## Au2Cl13 (P-1)
r2SCAN+rVV10 results
average volume per atom: 26 A^3/atom

## Zn16VW7O32 (C2)
r2SCANh results
average volume per atom: 13 A^3/atom

## LaCuOTe (P4/nmm)
MS2 results
average volume per atom: 20 A^3/atom

## VPt3Se4Te4 (P3m1), spins ferromagnetic
rVV10 results
average volume per atom: 24 A^3/atom

## rock salt BaO (Fm-3m), +1% biaxial strain in the (110) plane
PBEsol results
average volume per atom: 21 A^3/atom

## NaNd2CuS4 (Cmcm)
r2SCAN results
average volume per atom: 24 A^3/atom

## CoIF2 (C2/m)
r2SCAN+U+rVV10 results
average volume per atom: 18 A^3/atom

## TaCu6Al5 (Cmmm)
PBEsol results
average volume per atom: 13 A^3/atom

## Ba2Au6GaSi (Fm-3m)
r2SCAN results
average volume per atom: 25 A^3/atom

## Ca2Fe2Co3C4 (Fmmm)
r2SCAN results
average volume per atom: 11 A^3/atom

## Hg2Zn3S2Te3 (R3m)
N12 results
average volume per atom: 27 A^3/atom

## Zn2SnGeAs4 (I-4)
SevenNet-l3i5 (machine-learned potential) results
average volume per atom: 25 A^3/atom

## Co2TaSi2 (Fmmm)
TM results
average volume per atom: 12 A^3/atom

## Sc4SnAsTe2 (P2/m)
PBEsol results
average volume per atom: 23 A^3/atom

## Pd6InSb2 (P-62m)
r2SCAN results
average volume per atom: 17 A^3/atom

## TiSi4C5 (P3m1)
optB88-vdW results
average volume per atom: 11 A^3/atom